Formula, Space group, Method, Hole mobility at 600 K (AMSET) [cm2/V·s], Maximum p-type power factor at 600 K from AMSET [μW/(cm K²)], AMSET-predicted Seebeck coefficient α at nh = 10¹⁹ cm⁻³ and T = 600 K [μV/K], Peak p-type ZT at 600 K with an assumed lattice thermal conductivity, Hole mobility μh at 600 K along the second-highest-mobility axis (AMSET) [cm2/V·s], Fröhlich scattering rate for holes in the pristine material at 600 K [per ps]
Tl2Cu2SnS4, Ibam, "AMSET without the carriers' screening of phonons (r²SCAN's bands fitted to HSE06's, with spin-orbit coupling)", 6, 3.7, 395, 0.20, 5, 444.4
orthorhombic MgSiN2, Pna21, "AMSET without the carriers' screening of phonons (r²SCAN's bands fitted to HSE06's, with spin-orbit coupling)", 6, 6.3, 484, 0.33, 4, 148.5